{"formula": "triclinic PtInF6", "sg": "#2", "xc": "DFT (r2SCAN)", "total spin moment [μB per formula unit]": 0.00}
{"formula": "fluorite-type LaH2", "sg": "#225", "xc": "rVV10", "total spin moment [μB per formula unit]": 0.00}